Calculations on amorphous germanium-arsenic-tellurium-sulfur (5 at.% Ge, 40 at.% As, 49 at.% Te and 6 at.% S) with HSE06 (remark: a learned potential made the glass) yield a theoretical E$_{g}$ excluding tail states of 1.479 eV.
With r2SCAN+D3, we obtain for amorphous germanium-silicon-arsenic-tellurium (15 at.% Ge, 7 at.% Si, 35 at.% As and 43 at.% Te) (remark: a learned potential made the glass) a theoretical E$_{g}$ excluding tail states of 1.077 eV.